Simulation summary

r2SCAN gives DyCoC (P42/mmc) a volume of the unit cell (Z = 2) of 90.84 Å³.